Calculated properties

Formula	Space group	Method	Result
orthorhombic Mo3GaSi5	Fdd2, orthorhombic	r2SCAN meta-GGA	net moment 0.00 μB/formula unit
orthorhombic Cr4Sb3AsO16	Fmmm, orthorhombic	r2SCAN+U	magnetic moment 0.00 μB/formula unit